DFT results

Calculations on BiRhNa (space group P4/nmm, No. 129) with DFT (r2SCAN) yield an average interband contribution to Im(ε) in the 800–2500 nm range of 16.
Calculations on NbCaGe (space group P4/nmm, No. 129) with DFT (r2SCAN) yield an average interband contribution to Im(ε) in the 800–2500 nm range of 10.
With DFT (r2SCAN), we obtain for Zr4Ag5 (space group I4/mmm) an average interband contribution to Im(ε) in the 800–2500 nm range of 40.
Calculations on SnPd3Sc (space group Cmcm, No. 63) with DFT (r2SCAN) yield an average interband contribution to Im(ε) in the 800–2500 nm range of 22.
With DFT (r2SCAN), we obtain for Hf2NbIn (space group P4/mmm) an average interband contribution to Im(ε) in the 800–2500 nm range of 24.
With DFT (r2SCAN), we obtain for Sc5ZrRu4 (space group P4/mmm) an average interband contribution to Im(ε) in the 800–2500 nm range of 30.
With DFT (r2SCAN), we obtain for Hf4C2Se (space group R-3m, No. 166) an average interband contribution to Im(ε) in the 800–2500 nm range of 22.
Calculations on Au4AgCu5 (space group Pmmm, No. 47) with DFT (r2SCAN) yield an average interband contribution to Im(ε) in the 800–2500 nm range of 9.1.
With DFT (r2SCAN), we obtain for In5Zn2Y4 (space group P2/m, No. 10) an average interband contribution to Im(ε) in the 800–2500 nm range of 32.
Calculations on Pt4Ni3Si (space group I4/mmm, No. 139) with DFT (r2SCAN) yield an average interband contribution to Im(ε) in the 800–2500 nm range of 48.
With DFT (r2SCAN), we obtain for BaCa2Cu2Ge2 (space group R-3m) an average interband contribution to Im(ε) in the 800–2500 nm range of 6.2.
With DFT (r2SCAN), we obtain for TaPbSe2 (space group P-6m2, No. 187) an average interband contribution to Im(ε) in the 800–2500 nm range of 16.
With DFT (r2SCAN), we obtain for Hf4InSnC2 (space group P-6m2) an average interband contribution to Im(ε) in the 800–2500 nm range of 27.
Calculations on Fe (space group R-3m) with DFT (r2SCAN) yield an average interband contribution to Im(ε) in the 800–2500 nm range of 25.
With DFT (r2SCAN), we obtain for W3Ta (space group Cmcm, No. 63) an average interband contribution to Im(ε) in the 800–2500 nm range of 33.
With DFT (r2SCAN), we obtain for Zn2IrTi (space group P2_1/m, No. 11) an average interband contribution to Im(ε) in the 800–2500 nm range of 31.
With DFT (r2SCAN), we obtain for Ru2NiZrB (space group P4/mmm, No. 123) an average interband contribution to Im(ε) in the 800–2500 nm range of 20.
Calculations on AlRu4Ti3 (space group Pmmm, No. 47) with DFT (r2SCAN) yield an average interband contribution to Im(ε) in the 800–2500 nm range of 13.
With DFT (r2SCAN), we obtain for InNbTi (space group P6_3/mmc, No. 194) an average interband contribution to Im(ε) in the 800–2500 nm range of 34.
With DFT (r2SCAN), we obtain for Ru3Ta2Hf (space group P4/mmm, No. 123) an average interband contribution to Im(ε) in the 800–2500 nm range of 29.
Calculations on AlNiSi (space group Pnma, No. 62) with DFT (r2SCAN) yield an average interband contribution to Im(ε) in the 800–2500 nm range of 16.
With DFT (r2SCAN), we obtain for Ga3Ru4Sc (space group Pmmm, No. 47) an average interband contribution to Im(ε) in the 800–2500 nm range of 36.
Calculations on Ga2Zn2Ce (space group I4/mmm, No. 139) with DFT (r2SCAN) yield an average interband contribution to Im(ε) in the 800–2500 nm range of 35.
Calculations on AcRhPO (space group P4/nmm) with DFT (r2SCAN) yield an average interband contribution to Im(ε) in the 800–2500 nm range of 4.4.